Calculated properties

We ran r²SCAN on La$_4$ScZn$_5$ in P4/mmm and found that its hydrostatic bulk modulus is 51.9 GPa.

When MnRh2TeO8 in P2/m is calculated with r²SCAN+U, the hydrostatic bulk modulus is 187 GPa.

When Nb$_{15}$MoO$_{41}$ in C2 is calculated with r²SCAN, the hydrostatic bulk modulus is 170 GPa.

We ran r²SCAN+rVV10 on C$_2$H$_{10}$Ce$_2$F$_{10}$N$_2$ in C2/c and found that its hydrostatic bulk modulus is 52.0 GPa.

We ran r²SCAN on Ba$_4$RhPd in P2$_1$/c and found that its hydrostatic bulk modulus is 21.3 GPa.

When Ni$_8$RuSe$_8$ in Fm$\bar{3}$m is calculated with r²SCAN, the hydrostatic bulk modulus is 115 GPa.

When Sc$_2$VCo$_3$ in P6$_3$/mmc is calculated with r²SCAN, the hydrostatic bulk modulus is 132 GPa.

When Zr$_6$RhIn$_2$ in P$\bar{6}$2m is calculated with r²SCAN, the hydrostatic bulk modulus is 107 GPa.

We ran r²SCAN on LuZrSb in I4/mmm and found that its hydrostatic bulk modulus is 85.9 GPa.

When Y$_3$AsSe$_6$ in Cmc2$_1$ is calculated with r²SCAN+rVV10, the hydrostatic bulk modulus is 53.1 GPa.

When LaZnC in C2/m is calculated with r²SCAN, the hydrostatic bulk modulus is 61.5 GPa.

When Nb$_3$Se$_4$S$_2$ in P3m1 is calculated with r²SCAN+rVV10, the hydrostatic bulk modulus is 31.8 GPa.

We ran r²SCAN+rVV10 on Yb$_2$GeSe$_4$ in P2$_1$/m and found that its hydrostatic bulk modulus is 37.5 GPa.

When TaNb3V4O20 in Pm is calculated with r²SCAN, the hydrostatic bulk modulus is 116 GPa.

When V$_2$Ni$_3$Pd in Pmm2 is calculated with r²SCAN, the hydrostatic bulk modulus is 219 GPa.